First-principles data

Formula	Space group	Theory	Result
HfTiSn4Al6	I-42m	PBEsol	volume of the conventional unit cell (24 atoms) 468.2 Å³
SrCeCuO4	I4mm, No. 107	SevenNet-0 (machine-learned potential)	volume of the conventional unit cell (14 atoms) 185.2 Å³; volume per atom 13.23 Å³